## InPSr [P3m1], on the lattice of SrInAs
DFT-r2SCAN results
mean distance to the nearest neighbour: 2.877 Å
mean distance from the P site to its 6 nearest neighbours: 2.919 Å

## CuSe2Cl [P21/c], sheet, 2 layers
r2SCAN+D3(BJ) results
mean distance to the nearest neighbour: 2.281 Å
height between the outermost atoms: 7.954 Å
mean spacing of the layers: 5.086 Å